{"formula": "triclinic Na₂RuVO₆", "sg": "P1", "xc": "r2SCAN", "average volume per atom [A^3/atom]": 10.7}
{"formula": "monoclinic PtTcF₈", "sg": "C2", "xc": "r2SCAN", "largest atomic magnetic moment [Bohr magnetons]": 1.51, "magnetization [T]": 0.00, "energy of the lowest non-ferromagnetic order relative to the ferromagnetic state [meV per magnetic atom]": -5.2}
{"formula": "trigonal Sc₂SCl₂", "sg": "P3̄m1", "case": "wavelength: 633, thickness: 10", "xc": "PBEsol, for the best-conducting or the mean polarisation", "lowest plasmon energy (best-conducting or mean polarization) [eV]": 2.78}
{"formula": "cubic GeCl₄", "sg": "P4̄3m", "xc": "rev-vdW-DF2", "E_f [eV/atom]": -1.03}